NiAs-type MgPo (P63/mmc): calculated and measured properties

Density
- calculated, r2SCAN+rVV10: 6.8 g/cm³
- calculated, HSEsol: 6.91 g/cm³
- calculated, DFT-r2SCAN: 6.69 g/cm³
- expt.: 6.7 g/cm³ (NiAs type, calculated from lattice parameters)